DFT results

Formula & Space group & Functional & Result \\
\hline
Nd(HCO2)3 & R3m & r²SCAN & largest component of the Pockels tensor 3.60 pm/V; largest product of the cubed refractive index and the Pockels coefficient 18.1 pm/V; maximum electro-optic figure of merit n³r/ε (ε along the field) 2.49 pm/V \\
tetragonal AgInGeSe$_{4}$ & I$\bar{4}$ & r2SCAN and r2SCAN+rVV10 & largest component of the Pockels tensor 6.65 pm/V; largest product of the cubed refractive index and the Pockels coefficient 126 pm/V; maximum electro-optic figure of merit n³r/ε (ε along the field) 12.6 pm/V \\
cubic Mg$_{3}$ZnSe$_{4}$ & P$\bar{4}$3m & r2SCAN and r2SCAN+rVV10 & largest component of the Pockels tensor 0.72 pm/V; largest product of the cubed refractive index and the Pockels coefficient 7.39 pm/V; maximum electro-optic figure of merit n³r/ε (ε along the field) 1.01 pm/V; RI 2.169 \\
orthorhombic Cu$_{3}$TaTe$_{2}$S$_{2}$ & Cmm2 & r²SCAN & largest component of the Pockels tensor 1.69 pm/V; largest product of the cubed refractive index and the Pockels coefficient 33.0 pm/V; maximum electro-optic figure of merit n³r/ε (ε along the field) 4.12 pm/V \\